{"formula": "C20H15BrO3S", "sg": "P2_1", "xc": "HSE06", "theoretical band gap [eV]": 3.85}